HSE06 gives H incorporated on the O sublattice (site 1 of 2) in silica (Ibam, orthorhombic) (1 in 36) a unit-cell parameter a of 5.187 Å, a lattice parameter b of 10.93 Å, a unit-cell edge length c of 8.958 Å, a mean dopant–neighbour distance over the 2 closest atoms of 1.822 Å and a volumetric strain based on volume per atom of 3.671 %. r²SCAN gives InAuCa (P-6m2, hexagonal) a bare Drude plasma energy of 5.47 eV, a minimum unscreened plasma energy over polarizations of 5.23 eV, a first (lowest) plasmon energy of 2.08 eV, a transparency window width above the plasmon energy of 0.00 eV, a quasi-static Q_LSPR (−ε1/ε2) at 633 nm of 1.1 and a solar absorptivity of the opaque material of 34 %. r²SCAN gives a (101)-oriented surface of Pd5ScS (P4/mmm, tetragonal) (top layer Pd, then Pd and Pd and, on the other side, top layer Pd, then Pd and ScS) a mean surface energy γ of 1.39 J/m2 and a mean tensile surface stress τ (in-plane average) of 0.6 N/m. WC predicts that InLiCs2Cl6 (P-3m1, trigonal) has a calculated lowest direct bandgap of 3.542 eV. r2SCAN+U gives Mn11Cu7O24 (C2/m, monoclinic) a net magnetic moment μ of 0.86 μB per atom. r2SCAN with HSE06 band edges predicts that a Hg vacancy in BeHgS2 (I-42d, tetragonal) (remark: further charges may be stable) has a (4+/2+) transition level above the valence band of 0.34 eV, a (4+/2+) transition level below the conduction band of 2.16 eV, a (2+/0) transition level above the valence band of 0.66 eV, a (2+/0) transition level below the conduction band of 1.84 eV, a (0/2-) transition level above the valence band of 0.79 eV and a (0/2-) transition level below the conduction band of 1.70 eV. r²SCAN predicts that SnNi2Pd (P4/mmm, tetragonal) has a ρλ figure of merit for c-axis transport of 27.09 10⁻¹⁶ Ω m². r2SCAN+rVV10 gives Sc5AsTe5 (C2/m, monoclinic) a Re(ε) at 633 nm of 9.6 and an imaginary permittivity ε″ at 633 nm of 6.9.